With HSE06 hybrid DFT, we obtain for the LaIrO3 (001) surface [Pnma, No. 62] (terminated by 2 O, with O beneath, from the bulk band edges) a surface ionization potential (IP) of 5.03 eV.
Calculations on Pt3Ag7 [C2/m, No. 12] (biaxially strained by +1.5% in the (001) plane) with HSE06 hybrid DFT yield a computed energy gap of 0.00 eV.
With r2SCAN meta-GGA, we obtain for thortveitite-type Ca2As2O7 a single-crystal elastic constant C46 of 18.2 GPa.
With r2SCAN meta-GGA, we obtain for VW3B4 [Pmm2, No. 25] a color coordinate L* of 79, a colour parameter a* of 0.00, a b* of 3 and a chroma (C*_ab) of 3.